Calculated properties

Calculations on tetragonal Ba4Pd2Au intermetallic in I-42d with DFT (r2SCAN) yield an unscreened Drude plasma energy of 2.40 eV, a lowest bulk plasmon energy of 7.74 eV, a quasi-static Q_LSPR (−ε1/ε2) at 633 nm of 0.34, a solar absorptance of an opaque sample of 50 %, a light transmittance τv of a 10 nm layer of 50 % and a spectral width of the indefinite-permittivity range of 0.00 eV. With DFT (r2SCAN), we obtain for the (112) surface of AgMg2GaS4 in I-42m a specific surface energy of 0.75 J/m².